First-principles data

Au3Rb3P2 (R-3m, rhombohedral) by r²SCAN+rVV10 → cell volume (hexagonal axes) 678.5 Å³, number of atoms in the cell 24
Zn2PbSrCl8 (I-4, tetragonal) by r2SCAN → cell volume 609.8 Å³, number of atoms in the cell 24
Ag2SrTe2 (Fmmm, orthorhombic) by optPBE-vdW → cell volume (Z = 4) 569.3 Å³, volume per atom 28.46 Å³
Al4Pt3Ni (R3, rhombohedral) by r2SCAN → cell volume (hexagonal axes) 335.3 Å³, number of formula units Z 3, volume per atom 13.97 Å³
BiBa2 (I4/mmm, tetragonal) by PBEsol → cell volume 520.0 Å³, number of atoms in the cell 12, volume per atom 43.33 Å³
ordered Ge0.75Si0.25 (Cm, monoclinic) by PET-OMat-S (machine-learned potential) → cell volume 183.0 Å³, number of atoms in the cell 8
Sn2CuTi6 (P-62m, hexagonal) by HSEsol → cell volume (9 atoms) 153.4 Å³
Zn2PN3 (Cmc2_1, orthorhombic) by r²SCAN+rVV10 → cell volume 248.9 Å³, number of formula units Z 4